Simulation summary

At the r2SCAN, by a search for non-collinear orders level, B6Er2Mn3Ru4 [R-3m] (remark: 4f moments left out) shows a net moment μ_net with unconstrained spin directions of 3.70 μB per formula unit.